Simulation summary

formula  space group  system  functional  remark  result  experiment
YMgAlGe2  P3m1  -  r2SCAN meta-GGA  -  real part of the dielectric function at 633 nm 12; absorptive part ε2 of the complex permittivity for 633 nm light 17  -
Sc12Mg3Zr  P4/mmm, tetragonal  -  r2SCAN meta-GGA  -  average Bader volume of Sc 22.3 Å^3; average Bader volume of Mg 26.1 Å^3; average Bader volume of Zr 45.9 Å^3  -
C14 Laves phase PrMn2  -  -  r2SCAN meta-GGA  -  ⟨q_Bader⟩(Pr) 1.01 e; ⟨q_Bader⟩(Mn) -0.50 e  -
La2TaVN5  P21  -  r2SCAN meta-GGA  -  V 3d electron count per atom (filled states) 3.2; centre of gravity of the occupied V 3d states with respect to the Fermi energy -4.43 eV; N 2p electron count per atom (filled states) 4.0; centre of gravity of the occupied N 2p states with respect to the Fermi energy -4.10 eV  -
forsterite (dimagnesium silicate)  Pnma, orthorhombic  Al_Si defect  r2SCAN, against HSE06's band edges  -  acceptor charge transition level referenced to the VBM 2.10 eV; depth ΔE of the deepest defect level from the closer of Ec and Ev 2.10 eV; defect luminescence band maximum 3.19 eV; classical capture barrier 1.82 eV  -
Zr(HPO4)2 (zirconium bis(monohydrogen orthophosphate))  I4_1cd, tetragonal  -  r2SCAN meta-GGA  -  first-order pressure coefficient of the electronic gap 74.6 meV/GPa; calculated band gap volume deformation potential -5.12 eV; calculated logarithmic volume derivative of the minimum direct bandgap -5.38 eV; K 68.6 GPa  -
P-3m1 CaZn2As2(10-11) on P-4m2 AlInP2(001) [zincblende (100)]  -  -  r2SCAN+rVV10  -  work of separation 0.818 J m⁻²; minimum distance across the interface d_min 2.32 Å; dipole potential step across the interface -0.383 eV  -
Rb2Hg3Se4  Ibam, orthorhombic  -  HSE06 hybrid DFT  -  calculated smallest direct band-gap energy Eg,dir 2.22 eV; calculated electronic band gap Eg with SOC included 2.08 eV  -
LaGa2Al2  I4/mmm  -  r2SCAN meta-GGA  -  reflection dip wavelength λ_dip 470 nm; reflectivity at the dip 56 %  -
NaNbOCl4  C2, monoclinic  -  r2SCAN+rVV10  -  energy above the hull (EAH) 18 meV atom⁻¹; E_coh 4.29 eV atom⁻¹; crystallographic density Dx 2.87 g/cm^3  -
Tb3O4F  R-3m  -  r2SCAN meta-GGA  -  mean atomic volume 13.5 Å³/atom  -
Sr2FePt4Ge3  P-4m2, tetragonal  -  r2SCAN meta-GGA  -  magnetic moment per atom 0.00 μB/atom  -
Mg5ZnIn2  P6_3/mmc, hexagonal  -  r2SCAN meta-GGA  -  main component Vzz of the EFG tensor at Zn -1.91 ×10²¹ V/m²; ηQ(Zn) 0.00; unsigned quadrupole coupling constant (QCC) of Zn 5.63 MHz; highest ν_NQR(Zn) 1.69 MHz; main component Vzz of the EFG tensor at In 1.46 ×10²¹ V/m²; ηQ(In) 0.00  -
WRh2Ir  Ama2, orthorhombic  -  r2SCAN meta-GGA  metallic, and in good metals electrons carry most of the heat  bulk/shear modulus ratio 2.00; longitudinal wave velocity 5.73 km/s; transverse sound velocity 3.14 km/s; Debye sound velocity vD 3.50 km/s; Debye temperature 430 K; glass limit of κ_lat 1.1 W/(m·K)  -
Cs2CrCl5  P4/mmm  -  HSE06 hybrid DFT  -  highest Cr on-site moment magnitude within atom-centered spheres 2.76 μB  -
AlSbSe4  C2/m, monoclinic  600 K  r2SCAN+rVV10  -  third- to second-order force ratio F3/F2 in percent at classical thermal displacements 26; 4ph percentage of the scattering rate of heat-carrying modes 10; percentage contribution of tunneling to thermal conductivity 4  -
Gd2Ni2Cu  Immm, orthorhombic  -  r2SCAN meta-GGA  -  CIE L* 79; a* coordinate in CIELAB color space 1; colour coordinate b* -1; chroma (C*ab) 1  -
rhombohedral gallium(III) fluoride  -  structure from r2SCAN relaxation  DD-RSH-CAM with spin-orbit coupling  -  calculated bandgap 12.07 eV  band gap = 9.8 eV
SiO2-Al2O3-CaO glass (molar ratio 46.6:22.7:30.7)  -  -  r2SCAN with HSE06's shift  a learned potential made the glass  calculated optical band gap (Tauc) 6.178 eV; index of refraction at 633 nm 1.603  -
CaLaCeZn  I4/mmm, tetragonal  -  r2SCAN meta-GGA  -  N(E) within ~0.2 eV of EF 1.239 states/eV per atom; spin polarization around the Fermi energy 45.28 %; max. atomic spin moment ms 1.138 μB  -
Sc3CoIr2  P-3m1  -  r2SCAN meta-GGA  -  electronic DOS at the Fermi energy 0.27 per eV per atom  -
Pd2Cu2Al3  R-3m  -  r2SCAN meta-GGA  -  reflection dip wavelength λ_dip 560 nm; reflectivity at the dip 27 %  -
Mg2TiNbO6  R3, rhombohedral  -  r2SCAN meta-GGA  -  mean atomic volume 10.6 Å³/atom  -
SnVSbO6  P-31c, trigonal  -  r2SCAN+U  -  bulk modulus B 206 GPa  -
LiScP2O7  P21  -  r2SCAN meta-GGA  -  most intense Raman peak 1082 1/cm; percent of the area under the Raman spectrum due to the strongest band 8; Raman efficiency of the strongest peak 16 ×10⁻⁹ per cm per sr; spectrally integrated Raman efficiency (all bands) 190 ×10⁻⁹ per cm per sr; mean ε∞ 2.67  -
Ba2TiS4  Pnma, orthorhombic  300 K  r2SCAN+rVV10  -  frequency below which phonons contribute 50% of κL in 100 nm grains 44 1/cm; frequency below which phonons contribute 90% of κL in 100 nm grains 190 1/cm  -
CuCr2SnO6  R3  -  SevenNet-0 (machine-learned potential)  -  mean atomic volume 11.1 Å³/atom  -
NaGaCl4 (sodium tetrachlorogallate)  P2_12_12_1, orthorhombic  -  r2SCAN and r2SCAN+rVV10  signs depend on the cell's orientation  lattice-mediated part of the Pockels coefficient r41 -0.31 pm/V; lattice-mediated part of the Pockels coefficient r63 0.46 pm/V; lattice-mediated part of the Pockels coefficient r52 0.25 pm/V  -
LiBr·2H2O  P21/c  -  r2SCAN+rVV10 shifted to the HSE06 gap  -  optical absorption edge at 1 μm⁻¹ (direct transitions only) 5.80 eV; calculated blueshift of the absorption onset from the bandgap 0.06 eV; optical absorption edge at 10 μm⁻¹ (direct transitions only) 6.44 eV; direct optical absorption coefficient α at λ = 589 nm 0.00 per μm; ideal solar cell efficiency for a 0.5 μm thick absorber with direct absorption only 0.0 %  -
YLuCr2O8  I-4m2, tetragonal  (1,1) superlattice  mTASK  -  magnetic moment per atom 0.17 μB/atom  -
Y2Ir3Si  R-3m, rhombohedral  -  r2SCAN meta-GGA  -  intraband plasma frequency 4.41 eV; vF,rms 4.73 ×10⁵ m/s; ρ0 × λ 12.6 ×10⁻¹⁶ Ω m²; ωp,min 3.80 eV; highest plasma frequency ωp in any direction 5.43 eV; ρ × λ (best axis) 8.44 ×10⁻¹⁶ Ω m²  -
Y5Ga3  P6_3/mcm, hexagonal  -  r2SCAN meta-GGA  -  magnetic moment per atom 0.11 μB/atom  -